{"formula": "ErMnO3", "sg": "Pnma", "xc": "a study of an altermagnet's splitting in HSE06 (with r2SCAN's k-mesh correction)", "remark": "from a coarse k-mesh", "HSE06 mean altermagnetic band splitting [eV]": 0.015}
{"formula": "Ca3IrO6", "sg": "R-3", "xc": "a test of r2SCAN's magnetic order (no splitting calculated)", "remark": "not an altermagnet", "HSE06 mean altermagnetic band splitting [eV]": 0.000}